Computed values

Crystal & Space group & Case & Functional & Remark & Result \\
\hline
monoclinic Ca$_{4}$PI$_{5}$ & C2/m, monoclinic & - & r2SCAN+rVV10 & - & n-type DOS effective mass 1.3 mₑ; effective density of states in the conduction band at 300 K 3.8e+19 cm⁻³; splitting between the lowest and second-lowest conduction bands 0.34 eV; hole effective mass m$_{p}$* 1.2 mₑ; m$_{h}$* (DOS) 2.1 mₑ; effective density of states at the valence band edge at 300 K 7.9e+19 cm⁻³ \\
SnBr2I2 & C2/c & at 3 GPa & HSE06+D3(BJ) & - & min. optical phonon freq. at Γ (imag. as negative) 30.80 cm^-1 \\
Ba3Sr3Ag2Au & P-62m & - & r2SCAN & - & electronic DOS at the Fermi energy 0.88 per eV per atom \\
tetragonal Ba$_{2}$SrFeO$_{6}$ & I4/m, tetragonal & - & PBEsol+DMFT & - & largest long-lived d-shell local moment in the paramagnetic state 2.674 Bohr magnetons; largest instantaneous d-electron local moment 2.970 Bohr magnetons \\
trigonal BaSr$_{2}$ZnSi$_{2}$O$_{8}$ & P$\bar{3}$m1, trigonal & (11$\bar{2}$0) in-plane biaxial strain of -0.75% & r2SCAN & without LO-TO splitting & highest-frequency Γ mode without LO–TO splitting 1024 cm^-1 \\
orthorhombic La$_{2}$RhPtZn$_{4}$ & Amm2, orthorhombic & - & r2SCAN & - & imaginary part of the dielectric constant due to interband transitions at 3 eV 14; imaginary part of the dielectric constant due to interband transitions at 5 eV 6.7 \\
Pb2HfRuO6 & I4/m & (100) surface, 5.6 Å film & r2SCAN & - & mean NN distance 2.014 angstrom; film thickness (nucleus to nucleus) 4.906 angstrom; minimum nearest-neighbour distance 1.695 angstrom \\
Al(111)/TiSi-terminated Ti$_{5}$Si$_{3}$(0001) stack & - & - & r2SCAN+rVV10 & this method failed its lab check & work of separation 2.58 J/m^2; W$_{adh}$ (upper limit 2 × metal surface energy) 2.06 J/m^2; Young–Dupré contact angle 0 ° \\